Simulation summary

Calculations on Ba3LaS4 in P2/c, monoclinic with r²SCAN+rVV10 yield an isochoric heat capacity (50 K) of 72.0 J/(mol K), an isochoric heat capacity (100 K) of 139.2 J/(mol K), an isochoric heat capacity (200 K) of 180.0 J/(mol K), an isochoric heat capacity (298 K) of 190.4 J/(mol K), an isochoric heat capacity (600 K) of 197.6 J/(mol K) and an isochoric heat capacity (1000 K) of 198.4 J/(mol K).
Calculations on ScGa3N4 in Cm, monoclinic with r2SCAN meta-GGA yield an isochoric heat capacity (50 K) of 16.0 J/(mol K), an isochoric heat capacity (100 K) of 52.8 J/(mol K), an isochoric heat capacity (200 K) of 108.0 J/(mol K), an isochoric heat capacity (298 K) of 143.2 J/(mol K), an isochoric heat capacity (600 K) of 181.6 J/(mol K) and an isochoric heat capacity (1000 K) of 192.8 J/(mol K).
Calculations on AlCrSbO6 in P42nm, tetragonal with r²SCAN+U yield an isochoric heat capacity (50 K) of 9.0 J/(mol K), an isochoric heat capacity (100 K) of 41.4 J/(mol K), an isochoric heat capacity (200 K) of 111.6 J/(mol K), an isochoric heat capacity (298 K) of 154.8 J/(mol K), an isochoric heat capacity (600 K) of 202.5 J/(mol K) and an isochoric heat capacity (1000 K) of 216.0 J/(mol K).
With r²SCAN+rVV10, we obtain for potassium trichlorocuprate(I) (K2CuCl3) in Pnma, orthorhombic an isochoric heat capacity (50 K) of 59.4 J/(mol K), an isochoric heat capacity (100 K) of 109.8 J/(mol K), an isochoric heat capacity (200 K) of 137.4 J/(mol K), an isochoric heat capacity (298 K) of 144.0 J/(mol K), an isochoric heat capacity (600 K) of 148.2 J/(mol K) and an isochoric heat capacity (1000 K) of 149.4 J/(mol K).
Calculations on Rb4SiTe4 in P42/nmc, tetragonal with r²SCAN+rVV10 yield an isochoric heat capacity (50 K) of 141.3 J/(mol K), an isochoric heat capacity (100 K) of 185.4 J/(mol K), an isochoric heat capacity (200 K) of 209.7 J/(mol K), an isochoric heat capacity (298 K) of 216.9 J/(mol K), an isochoric heat capacity (600 K) of 222.3 J/(mol K) and an isochoric heat capacity (1000 K) of 224.1 J/(mol K).
Calculations on Cu2In2O5 in Pna21 with r2SCAN meta-GGA yield an isochoric heat capacity (50 K) of 28.8 J/(mol K), an isochoric heat capacity (100 K) of 75.6 J/(mol K), an isochoric heat capacity (200 K) of 144.0 J/(mol K), an isochoric heat capacity (298 K) of 179.1 J/(mol K), an isochoric heat capacity (600 K) of 211.5 J/(mol K) and an isochoric heat capacity (1000 K) of 219.6 J/(mol K).
With r²SCAN+rVV10, we obtain for CdZnTeSe in R3m, rhombohedral an isochoric heat capacity (50 K) of 42.8 J/(mol K), an isochoric heat capacity (100 K) of 74.0 J/(mol K), an isochoric heat capacity (200 K) of 92.0 J/(mol K), an isochoric heat capacity (298 K) of 96.0 J/(mol K), an isochoric heat capacity (600 K) of 98.8 J/(mol K) and an isochoric heat capacity (1000 K) of 99.6 J/(mol K).
With r2SCAN meta-GGA, we obtain for HfSnO4 in I-4m2, tetragonal an isochoric heat capacity (50 K) of 16.8 J/(mol K), an isochoric heat capacity (100 K) of 47.4 J/(mol K), an isochoric heat capacity (200 K) of 89.4 J/(mol K), an isochoric heat capacity (298 K) of 112.8 J/(mol K), an isochoric heat capacity (600 K) of 138.0 J/(mol K) and an isochoric heat capacity (1000 K) of 145.2 J/(mol K).
Calculations on CuMnCr4S8 in F-43m with r2SCAN meta-GGA yield an isochoric heat capacity (50 K) of 49 J/(mol K), an isochoric heat capacity (100 K) of 154 J/(mol K), an isochoric heat capacity (200 K) of 270 J/(mol K), an isochoric heat capacity (298 K) of 309 J/(mol K), an isochoric heat capacity (600 K) of 339 J/(mol K) and an isochoric heat capacity (1000 K) of 346 J/(mol K).
With r2SCAN meta-GGA, we obtain for Ba2LaPaO6 in P21/c, monoclinic an isochoric heat capacity (50 K) of 63 J/(mol K), an isochoric heat capacity (100 K) of 128 J/(mol K), an isochoric heat capacity (200 K) of 193 J/(mol K), an isochoric heat capacity (298 K) of 218 J/(mol K), an isochoric heat capacity (600 K) of 240 J/(mol K) and an isochoric heat capacity (1000 K) of 246 J/(mol K).
Calculations on TiW7 in P4/mmm, tetragonal with r2SCAN meta-GGA yield an isochoric heat capacity (50 K) of 42.4 J/(mol K), an isochoric heat capacity (100 K) of 120.0 J/(mol K), an isochoric heat capacity (200 K) of 172.8 J/(mol K), an isochoric heat capacity (298 K) of 186.4 J/(mol K), an isochoric heat capacity (600 K) of 196.0 J/(mol K) and an isochoric heat capacity (1000 K) of 198.4 J/(mol K).
Calculations on Ba3Lu4O9 in R3, rhombohedral with r2SCAN meta-GGA yield an isochoric heat capacity (50 K) of 93 J/(mol K), an isochoric heat capacity (100 K) of 190 J/(mol K), an isochoric heat capacity (200 K) of 296 J/(mol K), an isochoric heat capacity (298 K) of 341 J/(mol K), an isochoric heat capacity (600 K) of 382 J/(mol K) and an isochoric heat capacity (1000 K) of 392 J/(mol K).
Calculations on AsTeCl in P3m1, trigonal with r²SCAN+rVV10 yield an isochoric heat capacity (50 K) of 32.1 J/(mol K), an isochoric heat capacity (100 K) of 56.7 J/(mol K), an isochoric heat capacity (200 K) of 69.3 J/(mol K), an isochoric heat capacity (298 K) of 72.3 J/(mol K), an isochoric heat capacity (600 K) of 74.1 J/(mol K) and an isochoric heat capacity (1000 K) of 74.7 J/(mol K).
With r²SCAN+U, we obtain for potassium iron(III) sulfate (KFe(SO4)2) in C2/m, monoclinic an isochoric heat capacity (50 K) of 44 J/(mol K), an isochoric heat capacity (100 K) of 96 J/(mol K), an isochoric heat capacity (200 K) of 158 J/(mol K), an isochoric heat capacity (298 K) of 198 J/(mol K), an isochoric heat capacity (600 K) of 258 J/(mol K) and an isochoric heat capacity (1000 K) of 282 J/(mol K).
With r²SCAN+rVV10, we obtain for RbMgScBr6 in P-31c, trigonal an isochoric heat capacity (50 K) of 110.7 J/(mol K), an isochoric heat capacity (100 K) of 170.1 J/(mol K), an isochoric heat capacity (200 K) of 207.0 J/(mol K), an isochoric heat capacity (298 K) of 216.0 J/(mol K), an isochoric heat capacity (600 K) of 222.3 J/(mol K) and an isochoric heat capacity (1000 K) of 224.1 J/(mol K).
Calculations on CaCu6O8 in Fm-3m with r2SCAN meta-GGA yield an isochoric heat capacity (50 K) of 33 J/(mol K), an isochoric heat capacity (100 K) of 106 J/(mol K), an isochoric heat capacity (200 K) of 228 J/(mol K), an isochoric heat capacity (298 K) of 291 J/(mol K), an isochoric heat capacity (600 K) of 350 J/(mol K) and an isochoric heat capacity (1000 K) of 364 J/(mol K).